Calculations on intermetallic Mg2ZnAl6 (space group C2/m) with r2SCAN yield an average nearest-neighbor distance at the 17-coordinate Mg site of 3.254 angstrom.